Computed values

We ran r2SCAN on the (11-20) face of BiAgBa3O6 [No. 167] (terminated by Ba2O2 over Ba) and found that its shift of the outer O atoms toward the vacuum, relative to the slab midplane is 0.10 Å and its shift of the outer Ba atoms toward the vacuum, relative to the slab midplane is -0.19 Å.
When Al5W [No. 182] is calculated with r2SCAN, the total e–ph coupling constant is 0.16, the percentage of the electron-phonon coupling constant λ from the three lowest branches is 18 %, the superconducting transition temperature is 0.00 K, the anisotropic superconducting transition temperature is 0.00 K, the electronic specific heat coefficient γ including electron-phonon enhancement is 2.5 mJ/(K² mol of formula units) and the N_↑(EF) + N_↓(EF) is 0.15 per eV per atom.
When AuAgPdLa [No. 160] is calculated with r2SCAN, the magnitude of e²qQ/h at the Pd site is 159 MHz, the highest zero-field quadrupole resonance frequency of the Pd nuclei is 47.6 MHz, the Vzz(Ag) is 10.0 ×10²¹ V/m² and the η of the EFG at Ag is 0.00.
When Zn3HoP3 [No. 194] is calculated with r2SCAN (remark: 4f levels left out), the E_hull is 0.0 meV/atom and the calculated density is 5.62 g/cc.
When SrCo2O4 [P21/m] (at 300 K) is calculated with r2SCAN+U, the phonon frequency below which 50% of the heat is carried is 95 1/cm and the phonon frequency below which 90% of the heat is carried is 295 1/cm.
When Te replacing S (site 2 of 3) in a sheet of Pt2HfS3Se3 (1 in 9) is calculated with TM, the EA is 4.53 eV.
We ran r2SCAN on Al3GaV4 [No. 12] and found that its 46 component of the elastic stiffness tensor in Voigt notation is 15.0 GPa.
When C20H20CuN10O8 [P-1] is calculated with r2SCAN+rVV10, the net magnetic moment μ is 0.02 μB per atom.
When SnPtRuMg [No. 47] is calculated with r2SCAN, the L* is 77, the CIELAB red-green coordinate a* is 1, the b* value is 5 and the chroma (C*ab) is 5.
When interstitial H in Ca2GeO4 [Pnma] is calculated with DD-RSH-CAM, the E(+/-) - E_VBM is 5.75 eV and the E_CBM - E(+/-) is 1.94 eV.
We ran r2SCAN on Pt3RhMg4 [No. 123] and found that its nearest-neighbour bond length d(Mg–Rh) is 2.67 Å and its nearest-neighbour bond length d(Mg–Pt) is 2.71 Å.
We ran r2SCAN on La6YAl [P4/mmm] and found that its imaginary part of the dielectric constant due to interband transitions at 3 eV is 8.3 and its imaginary part of the dielectric constant due to interband transitions at 5 eV is 4.2.
We ran r2SCAN+U on VHf2Ba3O9 [No. 12] and found that its rms vibrational amplitude of barium along a single axis at T = 0 K is 0.035 Å, its rms vibrational amplitude of hafnium along a single axis at T = 0 K is 0.026 Å, its rms vibrational amplitude of vanadium along a single axis at T = 0 K is 0.037 Å and its rms vibrational amplitude of oxygen along a single axis at T = 0 K is 0.058 Å.
When Li2MgIr [P-43m] is calculated with r2SCAN, the shortest Li–Li bond length is 2.46 Å, the nearest-neighbour bond length d(Li–Ir) is 2.64 Å and the nearest-neighbour bond length d(Mg–Ir) is 2.67 Å.
When PbS(100)/ZnGa2O4(100) is calculated with r2SCAN+rVV10 with HSE06 band edges, the valence band offset Ev(PbS) − Ev(ZnGa2O4) is 3.33 eV.
We ran r2SCAN on Eu2GeOsO8 [No. 5] (at 300 K) and found that its κ_lat (a axis) is 4.3 W m⁻¹ K⁻¹, its phonon thermal conductivity along b is 3.0 W m⁻¹ K⁻¹ and its lattice part of the thermal conductivity along c is 4.4 W m⁻¹ K⁻¹.
When AuTa10 [No. 139] is calculated with r2SCAN, the net magnetic moment μ is 0.00 μB per atom.
We ran r2SCAN with HSE06 band edges on In replacing Zn in sphalerite (zinc sulfide) (in the growth that favours it most) (remark: further charges may be stable) and found that its energy of defect formation with the Fermi level at the gap centre is 0.18 eV.
When L12 Ir3Ti [No. 221] is calculated with the bands' velocities (r2SCAN, with PBEsol's spin-orbit correction), the unscreened plasma frequency (r2SCAN, spin-orbit corrected where applicable) is 5.52 eV.
We ran PBEsol on AgCuFr2O4 [No. 38] and found that its GH is 10.81 GPa, its E_VRH is 29.04 GPa, its maximum zone-centre phonon frequency ω_max of the modelled cell is 621.5 1/cm, its E_mix (ref. FrCuO2 and FrAgO2, both Cmcm) is 7.276 meV/atom, its Poisson's ratio νH in the Hill approximation is 0.344 and its aggregate compressional wave velocity VP is 2.752 km/s.
When an O interstitial in rhombohedral barium titanate is calculated with r2SCAN with HSE06 band edges (remark: further charges may be stable), the number of unpaired electrons in the +1 charge state is 1, the number of unpaired electrons in the 0 charge state is 0.00 and the number of unpaired electrons in the -2 charge state is 0.00.
We ran HSE06 on Sn3Na2ON2 [No. 8] and found that its theoretical smallest valence-to-conduction band separation at the same k-point is 1.95 eV.
We ran r2SCAN on CuIr2Y2 [No. 15] and found that its mean Bader charge on yttrium atoms is 1.68 e, its mean Bader charge on iridium atoms is -1.54 e and its mean Bader charge on copper atoms is -0.28 e.
We ran r2SCAN on ZnMg3O4 [No. 8] and found that its mh* along b is 1.6 mₑ, its effective mass of holes at 11° to the bc-plane normal is 3.1 mₑ and its mh at 11° to [001] is 7.4 mₑ.
We ran r2SCAN+SOC on valence-band holes in Ca2OTe [No. 129] and found that its 300 K Seebeck coefficient when doped to 1e+18 carriers per cubic centimeter is 548 μV K⁻¹, its 300 K Seebeck coefficient when doped to 1e+19 carriers per cubic centimeter is 351 μV K⁻¹, its 300 K Seebeck coefficient when doped to 1e+20 carriers per cubic centimeter is 165 μV K⁻¹ and its 300 K Seebeck coefficient when doped to 1e+21 carriers per cubic centimeter is 38 μV K⁻¹.
We ran r2SCAN on SnMgLa [No. 129] and found that its ratio of absorption cross-section to particle volume for a small sphere suspended in water at wavelengths of 400 to 700 nm is 11 μm²/μm³ and its ratio of absorption cross-section to particle volume for a small sphere suspended in water at wavelengths of 700 to 1350 nm is 3.7 μm²/μm³.
We ran HSE06 on CrYbF6 [No. 148] and found that its theoretical energy band gap is 4.66 eV.
When ZrHf3O8 [No. 9] is calculated with PBEsol, the average volume per atom is 9.7 Å³/atom.
When YbPrSe3 [No. 63] (at 600 K) is calculated with r2SCAN+rVV10, the lattice thermal conductivity is 1.1 W m⁻¹ K⁻¹, the monoisotopic lattice thermal conductivity is 1.1 W m⁻¹ K⁻¹, the κph with boundary scattering for 100 nm grains is 0.90 W m⁻¹ K⁻¹, the lattice heat diffusivity is 0.67 mm²/s, the isochoric heat capacity Cv is 1.56 MJ/(m³ K) and the heat-capacity-weighted mean anharmonic linewidth relative to frequency (%) is 3.4.
When half-Heusler MgPtSb [F-43m] is calculated with r2SCAN, the imaginary part of the dielectric constant due to interband transitions at 0.5 eV is 4.0, the imaginary part of the dielectric constant due to interband transitions at 0.75 eV is 6.7, the imaginary part of the dielectric constant due to interband transitions at 1 eV is 19, the imaginary part of the dielectric constant due to interband transitions at 1.25 eV is 7.2, the imaginary part of the dielectric constant due to interband transitions at 1.5 eV is 4.2 and the imaginary part of the dielectric constant due to interband transitions at 2 eV is 2.2.
When Zn2Si [No. 225] (+1% biaxial strain in the (001) plane) is calculated with r2SCAN, the softest optical mode frequency at q = 0 (negative if unstable) is 130.7 1/cm.
When Ga4Cu4Sc3 [No. 71] is calculated with r2SCAN, the imaginary part of the dielectric constant due to interband transitions at 0.5 eV is 81, the imaginary part of the dielectric constant due to interband transitions at 0.75 eV is 45, the imaginary part of the dielectric constant due to interband transitions at 1 eV is 25, the imaginary part of the dielectric constant due to interband transitions at 1.25 eV is 23, the imaginary part of the dielectric constant due to interband transitions at 1.5 eV is 20 and the imaginary part of the dielectric constant due to interband transitions at 2 eV is 17.